First-principles data

F2H4N2Si (space group C2/m, No. 12) | a learned potential, harmonic, on a structure that the potential relaxed and DFT didn't | first phononic band gap edge ratio from a machine-learned interatomic potential (upper/lower, 1 when there is no gap): 1.13 | zero-point energy from a machine-learned potential: 203.3 meV/atom | vibrational entropy at 298 K by a learned potential: 81.0 J/(mol K)
Ba2GaO6Sb (space group Fm-3m, No. 225) | PBEsol | lowest zone-center optical phonon frequency (negative if imaginary): 108.5 cm^-1 | mean linear expansion coefficient α at 300 K: 11.12 ×10⁻⁶ K⁻¹ | thermodynamic Grüneisen parameter γ_th at 300 K: 1.943 | C_P(T = 300 K): 210.9 J/(mol K) | entropy at 298.15 K: 231.3 J/(mol K)
orthorhombic indium(II) sulfide (InS) | PBEsol | mean linear expansion coefficient α at 300 K: 2.949 ×10⁻⁶ K⁻¹ | thermodynamic Grüneisen parameter γ_th at 300 K: 0.132 | C_P(T = 300 K): 46.56 J/(mol K) | entropy at 298.15 K: 71.18 J/(mol K); vs observed: heat capacity 11.502 cal/(mol K) (298 K), standard entropy 16.5 cal/(mol K) (298 K)
Y3AlN (yttrium aluminum nitride) (space group Pm-3m, No. 221) | PET-OMAD-S (machine-learned potential) | mean linear expansion coefficient α at 300 K: 8.933 ×10⁻⁶ K⁻¹ | thermodynamic Grüneisen parameter γ_th at 300 K: 1.338 | C_P(T = 300 K): 113.90 J/(mol K) | entropy at 298.15 K: 147.05 J/(mol K)
hexagonal iron monogermanide (10-11) (FeGe), t_film = 7.7 Å | PBEsol+DMFT | electronic specific-heat coefficient γ: 32.38 mJ/(mol K²)
BaTiGe2O7 (space group C2) | r2SCAN | C_V,m at 50 K: 33 J/(mol K) | C_V,m at 100 K: 88 J/(mol K) | C_V,m at 200 K: 164 J/(mol K) | C_V,m at 298 K: 206 J/(mol K) | C_V,m at 600 K: 252 J/(mol K) | C_V,m at 1000 K: 265 J/(mol K)
LiRhPdIn intermetallic (space group F-43m, No. 216) | r2SCAN | distance to the convex hull: 0.0 meV/atom | cohesive energy per atom: 3.90 eV per atom | density of states at the Fermi energy: 0.26 per eV per atom | unrenormalized Sommerfeld coefficient γ_0: 2.44 mJ/(mol K²) | mass density: 9.15 g cm⁻³
MgSn2 intermetallic (space group I4_1/amd, No. 141) | r2SCAN | distance to the convex hull: 135 meV/atom | cohesive energy per atom: 2.74 eV per atom | density of states at the Fermi energy: 0.45 per eV per atom | unrenormalized Sommerfeld coefficient γ_0: 3.18 mJ/(mol K²) | mass density: 5.72 g cm⁻³ | spin-orbit-corrected formation energy per atom: 0.008 eV per atom
Ba4Ga5 intermetallic (space group P6_3/mmc, No. 194) | r2SCAN | distance to the convex hull: 41 meV/atom | cohesive energy per atom: 2.96 eV per atom | density of states at the Fermi energy: 0.49 per eV per atom | unrenormalized Sommerfeld coefficient γ_0: 10.35 mJ/(mol K²) | mass density: 5.43 g cm⁻³
BaSrCu3O5 (barium strontium copper oxide) (space group Amm2, No. 38), (001) biaxial strain, ε = -2% | PBEsol+DMFT | electronic specific-heat coefficient γ: 9.68 mJ/(mol K²)
Sc2Ni2Si (scandium nickel silicide) (space group Immm, No. 71) | r2SCAN | distance to the convex hull: 20 meV/atom | cohesive energy per atom: 5.12 eV per atom | density of states at the Fermi energy: 0.74 per eV per atom | unrenormalized Sommerfeld coefficient γ_0: 8.75 mJ/(mol K²) | mass density: 5.12 g cm⁻³
Cu3MnSe4 (space group P-43m) | r2SCAN | C_V,m at 50 K: 69.6 J/(mol K) | C_V,m at 100 K: 134.4 J/(mol K) | C_V,m at 200 K: 177.6 J/(mol K) | C_V,m at 298 K: 189.6 J/(mol K) | C_V,m at 600 K: 196.8 J/(mol K) | C_V,m at 1000 K: 198.4 J/(mol K)
Sc9Mg5Ni4 intermetallic (space group P4/mmm, No. 123) | r2SCAN | distance to the convex hull: 0.0 meV/atom | cohesive energy per atom: 3.78 eV per atom | density of states at the Fermi energy: 0.76 per eV per atom | unrenormalized Sommerfeld coefficient γ_0: 32.4 mJ/(mol K²) | mass density: 3.49 g cm⁻³
Zr2NiGa2 intermetallic (space group C2/m, No. 12) | r2SCAN | distance to the convex hull: 51 meV/atom | cohesive energy per atom: 5.00 eV per atom | density of states at the Fermi energy: 0.75 per eV per atom | unrenormalized Sommerfeld coefficient γ_0: 8.90 mJ/(mol K²) | mass density: 7.35 g cm⁻³
TiFe2Cd intermetallic (space group P4/mmm, No. 123) | PBEsol+DMFT | electronic specific-heat coefficient γ: 69.08 mJ/(mol K²)
Ba10Y5Cu15O33 (space group P-1) | r2SCAN | distance to the convex hull: 10 meV/atom | cohesive energy per atom: 5.15 eV per atom | density of states at the Fermi energy: 0.11 per eV per atom | unrenormalized Sommerfeld coefficient γ_0: 17.0 mJ/(mol K²) | mass density: 6.24 g cm⁻³
MgPtNiZn (space group I-4m2) | PBEsol+DMFT | electronic specific-heat coefficient γ: 3.140 mJ/(mol K²)
La2Pd12As7 (lanthanum palladium arsenide) (space group P-3, No. 147) | r2SCAN | distance to the convex hull: 0.0 meV/atom | cohesive energy per atom: 4.37 eV per atom | density of states at the Fermi energy: 0.45 per eV per atom | unrenormalized Sommerfeld coefficient γ_0: 22.1 mJ/(mol K²) | mass density: 9.45 g cm⁻³
V6FeRu5 intermetallic (space group Immm, No. 71) | r2SCAN | distance to the convex hull: 41 meV/atom | cohesive energy per atom: 5.62 eV per atom | density of states at the Fermi energy: 0.98 per eV per atom | unrenormalized Sommerfeld coefficient γ_0: 27.7 mJ/(mol K²) | mass density: 9.04 g cm⁻³
TiWVC3 (space group P3m1), +0.5% biaxial strain in the (10-10) plane | PBEsol+DMFT | electronic specific-heat coefficient γ: 7.500 mJ/(mol K²)
HfIrCoAl (space group F-43m) | PBEsol+DMFT | electronic specific-heat coefficient γ: 18.744 mJ/(mol K²)
Ba2CuGe2O7 (space group P-421m) | r2SCAN | phonon entropy S_ph(50 K): 36 J/(mol K) | phonon entropy S_ph(100 K): 101 J/(mol K) | phonon entropy S_ph(200 K): 214 J/(mol K) | phonon entropy S_ph(298 K): 301 J/(mol K) | phonon entropy S_ph(600 K): 482 J/(mol K) | phonon entropy S_ph(1000 K): 629 J/(mol K)
NaAc4Co3O12 (sodium actinium cobalt oxide) (space group Im-3, No. 204) | r2SCAN+U | distance to the convex hull: 22 meV/atom | density of states at the Fermi energy: 0.09 per eV per atom | unrenormalized Sommerfeld coefficient γ_0: 4.2 mJ/(mol K²) | mass density: 8.87 g cm⁻³ | spin-orbit-corrected formation energy per atom: -2.509 eV per atom
Pd3Cu2Zn intermetallic (space group P-3m1, No. 164) | r2SCAN | distance to the convex hull: 0.0 meV/atom | cohesive energy per atom: 3.93 eV per atom | density of states at the Fermi energy: 0.20 per eV per atom | unrenormalized Sommerfeld coefficient γ_0: 2.82 mJ/(mol K²) | mass density: 10.56 g cm⁻³